{"formula": "In0.0625Ga0.9375N/In0.1875Al0.125Ga0.6875N on GaN(0001)", "xc": "HSE06+SOC", "remark": "this method failed a lab check: barrier for holes", "ΔEv (In₀.₀₆₂₅Ga₀.₉₃₇₅N relative to In₀.₁₈₇₅Al₀.₁₂₅Ga₀.₆₈₇₅N) [eV]": -0.031}
{"formula": "CaₓPb₁₋ₓZrO₃ (x = 0.5)/Sr₀.₅Ca₀.₅Zr₀.₇₅Ti₀.₂₅O₃ on Sr₀.₅Ca₀.₅Zr₀.₇₅Ti₀.₂₅O₃(001)", "xc": "a dielectric-dependent hybrid+SOC", "ΔEv (Ca₀.₅Pb₀.₅ZrO₃ relative to Sr₀.₅Ca₀.₅Zr₀.₇₅Ti₀.₂₅O₃) [eV]": 1.378, "calculated Eg(Ca₀.₅Pb₀.₅ZrO₃) [eV]": 4.305, "calculated Eg(Sr₀.₅Ca₀.₅Zr₀.₇₅Ti₀.₂₅O₃) [eV]": 4.876}
{"formula": "Ge/CdS on In₀.₃₁₂₅Ga₀.₆₈₇₅As(110)", "xc": "HSE06+SOC", "ΔEv (Ge relative to CdS) [eV]": 1.96, "calculated Eg(Ge) [eV]": 0.218, "calculated Eg(CdS) [eV]": 2.10, "measured": "the interface of Ge with CdS: valence band offset = 1.75 eV (Ge's edge is the higher, (10-10) face, no intralayer, Ge overlayer on CdS, photoemission)"}
{"formula": "β-Al0.75Ga1.25O3/β-AlGaO3 on β-Ga2O3(−201)", "xc": "a dielectric-dependent hybrid+SOC", "remark": "this method failed a lab check: barrier for holes", "ΔEv (β-Al₀.₇₅Ga₁.₂₅O₃ relative to β-AlGaO₃) [eV]": 0.062}
{"formula": "KTaO₃/LaScO₃ on SrHfO₃(001)", "xc": "a dielectric-dependent hybrid+SOC", "ΔEv (KTaO₃ relative to LaScO₃) [eV]": 0.127, "calculated Eg(KTaO₃) [eV]": 3.568, "calculated Eg(LaScO₃) [eV]": 6.132}
{"formula": "KNbₓSb₁₋ₓO₃ (x = 0.5)/KTaO₃ on CaZrO₃(001)", "xc": "a dielectric-dependent hybrid+SOC", "ΔEv (KNb₀.₅Sb₀.₅O₃ relative to KTaO₃) [eV]": -0.183, "calculated Eg(KNb₀.₅Sb₀.₅O₃) [eV]": 4.33, "calculated Eg(KTaO₃) [eV]": 3.73}
{"formula": "KTaO3/PbHf0.5Sn0.5O3 on BiInO3(001)", "xc": "a dielectric-dependent hybrid+SOC", "ΔEv (KTaO₃ relative to PbHf₀.₅Sn₀.₅O₃) [eV]": -0.522, "calculated Eg(KTaO₃) [eV]": 3.552, "calculated Eg(PbHf₀.₅Sn₀.₅O₃) [eV]": 3.574}
{"formula": "Ge₁₋ₓSnₓ (x = 0.03125)/AlAs on GaAs(110)", "xc": "HSE06+SOC", "ΔEv (Ge₀.₉₆₈₇₅Sn₀.₀₃₁₂₅ relative to AlAs) [eV]": 1.333, "calculated Eg(Ge₀.₉₆₈₇₅Sn₀.₀₃₁₂₅) [eV]": 0.579, "calculated Eg(AlAs) [eV]": 1.969}
{"formula": "LaAlₓLu₁₋ₓO₃ (x = 0.5)/Ba₀.₅Sr₀.₅Zr₀.₇₅Sn₀.₂₅O₃ on SrHf₀.₇₅Ti₀.₂₅O₃(001)", "xc": "a dielectric-dependent hybrid+SOC", "ΔEv (LaAl₀.₅Lu₀.₅O₃ relative to Ba₀.₅Sr₀.₅Zr₀.₇₅Sn₀.₂₅O₃) [eV]": 0.889, "calculated Eg(LaAl₀.₅Lu₀.₅O₃) [eV]": 6.42, "calculated Eg(Ba₀.₅Sr₀.₅Zr₀.₇₅Sn₀.₂₅O₃) [eV]": 6.15}
{"formula": "SrSnO₃/BaₓSr₁₋ₓHfO₃ (x = 0.5) on Ba₀.₅Sr₀.₅HfO₃(001)", "xc": "a dielectric-dependent hybrid+SOC", "ΔEv (SrSnO₃ relative to Ba₀.₅Sr₀.₅HfO₃) [eV]": -0.137, "calculated Eg(SrSnO₃) [eV]": 3.923, "calculated Eg(Ba₀.₅Sr₀.₅HfO₃) [eV]": 6.000}
{"formula": "YScO₃/Ba₀.₅Sr₀.₅Sn₀.₂₅Ti₀.₇₅O₃ on Ba₀.₅Sr₀.₅Sn₀.₂₅Ti₀.₇₅O₃(001)", "xc": "a dielectric-dependent hybrid+SOC", "ΔEv (YScO₃ relative to Ba₀.₅Sr₀.₅Sn₀.₂₅Ti₀.₇₅O₃) [eV]": -0.055, "calculated Eg(YScO₃) [eV]": 6.559, "calculated Eg(Ba₀.₅Sr₀.₅Sn₀.₂₅Ti₀.₇₅O₃) [eV]": 3.589}
{"formula": "KTa0.25Nb0.75O3/KTaO3 on SrTiO3(001)", "xc": "a dielectric-dependent hybrid+SOC", "ΔEv (KTa₀.₂₅Nb₀.₇₅O₃ relative to KTaO₃) [eV]": 0.158, "calculated Eg(KTa₀.₂₅Nb₀.₇₅O₃) [eV]": 3.118, "calculated Eg(KTaO₃) [eV]": 3.854}
{"formula": "InP₁₋ₓSbₓ (x = 0.4375)/Cd₀.₁₂₅Mg₀.₈₇₅Se₀.₅₆₂₅Te₀.₄₃₇₅ on InAs(110)", "xc": "HSE06+SOC", "ΔEv (InP₀.₅₆₂₅Sb₀.₄₃₇₅ relative to Cd₀.₁₂₅Mg₀.₈₇₅Se₀.₅₆₂₅Te₀.₄₃₇₅) [eV]": 1.278, "calculated Eg(InP₀.₅₆₂₅Sb₀.₄₃₇₅) [eV]": 0.540, "calculated Eg(Cd₀.₁₂₅Mg₀.₈₇₅Se₀.₅₆₂₅Te₀.₄₃₇₅) [eV]": 2.660}